At the PBEsol+DMFT level, Mg2Sc2Co intermetallic (I4/mmm) shows a Sommerfeld coefficient γ of 13.715 mJ/(mol K²). At the DFT (r2SCAN) level, BaBiO(BO3) (Pnma) shows a 50 K vibrational entropy of 21.0 J/(mol K), a 100 K vibrational entropy of 58.1 J/(mol K), a 200 K vibrational entropy of 120.4 J/(mol K), a 298 K vibrational entropy of 168.0 J/(mol K), a 600 K vibrational entropy of 267.4 J/(mol K) and a 1000 K vibrational entropy of 350.0 J/(mol K). According to PBEsol+DMFT at 600 K with a fixed double counting, TbTi4N6 (terbium titanium nitride) (Cmcm) (remark: 4f levels left out) has a magnetic-ion character at the poorer band edge in DMFT, set to 0 if gapless or if a wide band determines the gap of 0.00 % and an electronic heat capacity coefficient by DMFT of 4.6 mJ/(mol K²). According to DFT (r2SCAN), ScTi2P (scandium titanium phosphide) (Cmcm) has an energy above the convex hull of 51 meV per atom, a cohesive energy of 5.08 eV/atom, a Fermi-level density of states of 0.62 per eV per atom, an unrenormalized Sommerfeld coefficient γ_0 of 5.88 mJ/(mol K²) and a D_calc of 4.17 g/cc.